First-principles data

According to DFT (r2SCAN), zirconium in nickel at 550 K has a segregation free energy at grain boundaries (ΔF_seg) of -1.11 eV, a segregation energy at the most favorable site of -1.24 eV and a solute misfit volume of 9.91 Å^3.